{"formula": "TiV3O8", "sg": "Immm", "xc": "PET-OMat-S (machine-learned potential)", "volume of the unit cell [Å³]": 499.2, "number of atoms in the cell": 48, "volume per atom [Å³]": 10.40}
{"formula": "LaNiRhAl2", "sg": "P4/nmm", "xc": "r2SCAN", "volume of the unit cell [Å³]": 181.6, "number of formula units Z": 2}
{"formula": "HgInAs", "sg": "C2/m", "xc": "PBEsol", "volume of the unit cell [Å³]": 281.1, "number of formula units Z": 4}
{"formula": "C38H52N2Te2", "sg": "P-1", "xc": "HSE06+D3", "volume of the unit cell (Z = 1) [Å³]": 850.0}
{"formula": "B2 ZnY", "xc": "PET-OMAD-S (machine-learned potential)", "volume of the unit cell (2 atoms) [Å³]": 43.65}
{"formula": "Er2BiN2", "sg": "I4/mmm", "xc": "SevenNet-l3i5 (machine-learned potential)", "volume of the unit cell (Z = 2) [Å³]": 181.0, "volume per atom [Å³]": 18.10}
{"formula": "AuNi4In3", "sg": "P-6m2", "xc": "PBEsol", "volume of the unit cell (Z = 1) [Å³]": 130.4, "volume per atom [Å³]": 16.30}
{"formula": "KNaO", "sg": "P4/nmm", "xc": "r²SCAN+D3(BJ)-ATM", "volume of the unit cell [Å³]": 95.25, "number of formula units Z": 2}
{"formula": "Ba2AuO3Br", "sg": "Cmcm", "xc": "r2SCAN", "volume of the unit cell [Å³]": 644.3, "number of formula units Z": 4, "volume per atom [Å³]": 23.01}
{"formula": "wurtzite MgTe", "sg": "P63mc", "xc": "PBEsol", "volume of the unit cell [Å³]": 133.6, "number of atoms in the cell": 4, "volume per atom [Å³]": 33.41}
{"formula": "GaAl2Sb3", "sg": "Cc", "xc": "PBE", "volume of the unit cell (24 atoms) [Å³]": 724.0}
{"formula": "In2BP2As", "sg": "Cm", "xc": "MACE-MPA-0 (machine-learned potential)", "volume of the unit cell (12 atoms) [Å³]": 262.2}
{"formula": "Ga2AlSbAs2", "sg": "P3m1", "xc": "r²SCAN+D3(BJ)", "volume of the unit cell [Å³]": 147.5, "number of atoms in the cell": 6, "volume per atom [Å³]": 24.58}
{"formula": "Li2Mg3HfW2O12", "sg": "R3", "xc": "r²SCAN+U", "volume of the unit cell (hexagonal axes) [Å³]": 636.0, "number of formula units Z": 3, "volume per atom [Å³]": 10.60}
{"formula": "MgTi4Rh5", "sg": "P4/mmm", "xc": "PET-OMat-S (machine-learned potential)", "volume of the unit cell [Å³]": 150.7, "number of atoms in the cell": 10}
{"formula": "VWSe4", "sg": "P-6m2", "xc": "r2SCAN", "volume of the unit cell (Z = 1) [Å³]": 130.0}
{"formula": "Ca5MgSSe5", "sg": "Cm", "xc": "PBEsol", "volume of the unit cell (Z = 2) [Å³]": 575.4, "volume per atom [Å³]": 23.97}
{"formula": "Ca2RuGa3", "sg": "R-3m", "xc": "r2SCAN", "volume of the unit cell (hexagonal axes, 18 atoms) [Å³]": 339.9}
{"formula": "Ni5O6", "sg": "C2/m", "xc": "r²SCAN+U", "volume of the unit cell (22 atoms) [Å³]": 211.4}
{"formula": "RbInTe2", "sg": "I4/mcm", "xc": "PET-OMAD-S (machine-learned potential)", "volume of the unit cell [Å³]": 563.6, "number of formula units Z": 4}
{"formula": "SnSi5C6", "sg": "Cm", "xc": "PBEsol", "volume of the unit cell (Z = 2) [Å³]": 268.4}
{"formula": "chalcopyrite MgSiN2", "sg": "I-42d", "xc": "PBEsol", "volume of the unit cell (Z = 4) [Å³]": 169.8}
{"formula": "Hf4GaGeB2", "sg": "P-6m2", "xc": "OFR2", "volume of the unit cell (8 atoms) [Å³]": 135.5, "volume per atom [Å³]": 16.94}
{"formula": "MnCdTe2", "sg": "P-4m2", "xc": "PET-OMat-S (machine-learned potential)", "volume of the unit cell (Z = 1) [Å³]": 136.0}
{"formula": "HfAu2", "sg": "I4/mmm", "xc": "RPBE", "volume of the unit cell (Z = 2) [Å³]": 115.1}
{"formula": "BaMg2AgGa", "sg": "I4mm", "xc": "PET-MAD-S 1.6 (machine-learned potential)", "volume of the unit cell [Å³]": 260.4, "number of formula units Z": 2}
{"formula": "In2SeS", "sg": "R3m", "xc": "MACE-MPA-0+D3(BJ) (machine-learned potential)", "volume of the unit cell (hexagonal axes, 12 atoms) [Å³]": 344.2, "volume per atom [Å³]": 28.69}
{"formula": "Mo6SiAs", "sg": "Pm-3", "xc": "LAK", "volume of the unit cell [Å³]": 122.3, "number of formula units Z": 1}
{"formula": "Cr3GaB4", "sg": "Pmmm", "xc": "LDA", "volume of the unit cell (Z = 1) [Å³]": 66.61, "volume per atom [Å³]": 8.326}
{"formula": "delafossite CoPdO2", "xc": "PBE", "volume of the unit cell (hexagonal axes) [Å³]": 126.5, "number of atoms in the cell": 12}
{"formula": "BaPt2B2", "sg": "I4/mmm", "xc": "vdW-DF-cx", "volume of the unit cell [Å³]": 172.3, "number of atoms in the cell": 10}
{"formula": "Sm3Cu4Ge4", "sg": "Immm", "xc": "r2SCAN", "volume of the unit cell [Å³]": 400.0, "number of formula units Z": 2}